Simulation summary

tetragonal Heusler Rh$_2$FeSb; DFT (r2SCAN); magnitude of e²qQ/h at the Sb site 37.0 MHz; highest zero-field quadrupole resonance frequency of the Sb nuclei 11.1 MHz
baddeleyite-type niobium(V) oxynitride; DFT (r2SCAN); magnitude of e²qQ/h at the O site 1.73 MHz; highest zero-field quadrupole resonance frequency of the O nuclei 0.461 MHz; electric field gradient (EFG) V$_{zz}$ at nitrogen nuclei 1.15 ×10²¹ V/m²; electric field gradient asymmetry η at the nitrogen nucleus 0.43; magnitude of e²qQ/h at the N site 0.569 MHz; highest zero-field quadrupole resonance frequency of the N nuclei 0.489 MHz
intermetallic MgAg$_9$Zn$_2$ [P4/mmm]; DFT (r2SCAN); magnitude of e²qQ/h at the Zn site 0.425 MHz; highest zero-field quadrupole resonance frequency of the Zn nuclei 0.127 MHz
C$_{15}$H$_{18}$ClNO$_2$ [P$\bar{1}$]; r2SCAN+rVV10; magnitude of e²qQ/h at the Cl site 67.8 MHz; highest zero-field quadrupole resonance frequency of the Cl nuclei 34.0 MHz
Bi$_2$Ge$_2$Se$_5$ [P$\bar{3}$m1]; r2SCAN+rVV10; magnitude of e²qQ/h at the Ge site 0.781 MHz; highest zero-field quadrupole resonance frequency of the Ge nuclei 0.130 MHz
copper hafnium zirconium sulfide (CuHfZrS$_4$) [Imma]; DFT (r2SCAN); magnitude of e²qQ/h at the Hf site 393 MHz; highest zero-field quadrupole resonance frequency of the Hf nuclei 76.5 MHz; electric field gradient (EFG) V$_{zz}$ at zirconium nuclei 1.87 ×10²¹ V/m²; electric field gradient asymmetry η at the zirconium nucleus 0.80; magnitude of e²qQ/h at the Zr site 7.96 MHz; highest zero-field quadrupole resonance frequency of the Zr nuclei 2.18 MHz
MnAl$_2$I$_2$Br$_6$ [C2/m]; r2SCAN+U+rVV10; magnitude of e²qQ/h at the Al site 4.41 MHz; highest zero-field quadrupole resonance frequency of the Al nuclei 1.27 MHz; electric field gradient (EFG) V$_{zz}$ at iodine nuclei 51.0 ×10²¹ V/m²; electric field gradient asymmetry η at the iodine nucleus 0.06; magnitude of e²qQ/h at the I site 848 MHz; highest zero-field quadrupole resonance frequency of the I nuclei 254 MHz
NbO [Pm-3m]; DFT (r2SCAN); magnitude of e²qQ/h at the O site 0.999 MHz; highest zero-field quadrupole resonance frequency of the O nuclei 0.300 MHz
strontium chromium tantalum oxide (Sr$_2$CrTaO$_6$) [I4/m]; r2SCAN+U; magnitude of e²qQ/h at the Cr site 0.585 MHz; highest zero-field quadrupole resonance frequency of the Cr nuclei 0.293 MHz; electric field gradient (EFG) V$_{zz}$ at tantalum nuclei 0.89 ×10²¹ V/m²; electric field gradient asymmetry η at the tantalum nucleus 0.00; magnitude of e²qQ/h at the Ta site 68.4 MHz; highest zero-field quadrupole resonance frequency of the Ta nuclei 14.7 MHz
BiSbCl$_6$ [P1]; r2SCAN+rVV10; magnitude of e²qQ/h at the Sb site 302 MHz; highest zero-field quadrupole resonance frequency of the Sb nuclei 88.6 MHz
CsMo$_3$Br$_3$Cl$_4$ [P$\bar{3}$1c]; r2SCAN+U+rVV10; magnitude of e²qQ/h at the Br site 157 MHz; highest zero-field quadrupole resonance frequency of the Br nuclei 79.0 MHz
Co(C2H8N2)(C2O4) [P-1]; r2SCAN+rVV10; magnitude of e²qQ/h at the Co site 100 MHz; highest zero-field quadrupole resonance frequency of the Co nuclei 19.5 MHz